DFT results

Fe₂GaSi (P4/mmm) by r2SCAN (remark: the magnetic order is undecided) → net moment per formula unit 0.27 μB
Mg₃ZnO₄ (Pm3̄m) by r2SCAN → net moment per formula unit 0.00 μB
Ag₆MgS₄ (P4₂/nmc) by r2SCAN → net moment per formula unit 0.00 μB
Rb₃AgO(NO₃)F (P6̄) by r2SCAN → net moment per formula unit 0.00 μB
Ra₆Zr₂Ti₃SnO₁₈ (P3̄m1) by HSE06 → net moment per formula unit 0.00 μB
AuHf30SnC15TeBr28 (Cm) by r2SCAN → net moment per formula unit 0.94 μB
BiVAs₂Cl₂ (P6̄m2) by PBE+D3(BJ) (remark: another spin order may be lower) → net moment per formula unit 0.88 μB
CrTi₂SiC₄ (P3m1) by PBEsol (remark: another spin order may be lower) → net moment per formula unit 1.93 μB
Ca2CuO2Cl2 (I4/mmm) by r2SCAN → net moment per formula unit 0.00 μB
FePtPdNi (P2/m) by WC (remark: another spin order may be lower) → net moment per formula unit 4.35 μB
AgPbF₈ (P2₁/c) by PBE → net moment per formula unit 0.19 μB
Ta₅Zn (P2₁/m) by r2SCAN → net moment per formula unit 0.00 μB
TmNiSn (Pnma) by r2SCAN (remark: 4f moments left out) → net moment per formula unit 0.00 μB
Na2SnSe3 (Aea2) by r2SCAN → net moment per formula unit 0.00 μB
VZn₃ (P6₃/mmc) by HSEsol (remark: another spin order may be lower) → net moment per formula unit 1.40 μB
Ni₃Pt₇ (C2/m) by r2SCAN → net moment per formula unit 4.86 μB
NiCu (P-6m2) by PBE+SOC (remark: doubtful) → net moment per formula unit 0.00 μB
NaSbS2 (R-3m) by r2SCAN → net moment per formula unit 0.00 μB
A15 V₃Ge by r2SCAN+rVV10 → net moment per formula unit 0.49 μB
CoB2 (Pmmn) by r2SCAN → net moment per formula unit 0.9 μB
Ni₂TiGe (Fm3̄m) by r2SCAN → net moment per formula unit 0.00 μB
NaCaNiH6 (F-43m) by r2SCAN → net moment per formula unit 0.00 μB
Sc6OsTe2 (P-62m) by r2SCAN → net moment per formula unit 0.00 μB
AlCr₂Te₄ (P3̄m1) by r2SCAN → net moment per formula unit 7.0 μB
ScCo₃ (Pm3̄m) by r2SCAN → net moment per formula unit 3.78 μB
HfFe₄As₂ (P4₂/mnm) by r2SCAN → net moment per formula unit 9.65 μB
KC₆ (P6₃/mmc) by r2SCAN+rVV10 → net moment per formula unit 0.00 μB
Ca7Sc16SnSe32 (C2/m) by HSEsol → net moment per formula unit 0.00 μB
AuMn (Pm-3m) by r2SCAN (remark: not the ground state) → net moment per formula unit 4.33 μB
NaSrInO₃ (C2/m) by r2SCAN → net moment per formula unit 0.00 μB
Mg3AlN3 (R3m) by r2SCAN → net moment per formula unit 0.00 μB
CsUSeS (R3m) by r2SCAN+rVV10 → net moment per formula unit 3.0 μB